First-principles data

r2SCAN meta-GGA predicts that Co$_4$VGe$_6$ [I-42m] has a unit-cell volume (Z = 2) of 315.3 Å³.

r2SCAN+rVV10 predicts that ScHCl$_2$ [C2/m] has a conventional cell volume of 389.8 Å³ and a number of atoms in the cell of 16.

r2SCAN+D3(BJ) predicts that Mo$_2$W$_2$S$_5$Se$_3$ [Cm] has a unit cell volume of 454.0 Å³ and a number of formula units Z of 2.

DFT (PBEsol) gives Zn$_5$Se$_4$Te [C2/m] a cell volume V (20 atoms) of 385.2 Å³.

r2SCAN meta-GGA gives W$_2$Sb [I4/mmm] a unit cell volume (Z = 4) of 263.0 Å³.

r2SCAN meta-GGA gives ZnSe$_2$C$_2$N$_2$ [P2$_1$2$_1$2$_1$] a unit-cell volume (28 atoms) of 639.2 Å³.

DFT (PBEsol) predicts that HfTiO4 [R-3m] has a unit cell volume (hexagonal axes) of 176.9 Å³ and a number of atoms in the cell of 18.

r2SCAN meta-GGA predicts that Pd$_4$La$_2$Ge$_3$As [P4mm] has a unit cell volume of 194.9 Å³, a number of atoms in the cell of 10 and a volume per atom of 19.49 Å³.

HSE06 hybrid DFT predicts that Pb2SnZnSe4 [Pm] has a unit cell volume (Z = 1) of 255.7 Å³.

r2SCAN+rVV10 gives K$_5$PPo [P4/mmm] a unit cell volume (Z = 1) of 262.5 Å³.

PBEsol+D3 gives KRb3S2 [P-4m2, no. 115] a volume of the conventional unit cell of 214.0 Å³ and a number of formula units Z of 1.

r2SCAN meta-GGA gives HgGaAlSe4 [I-4] a volume of the unit cell (Z = 2) of 366.1 Å³.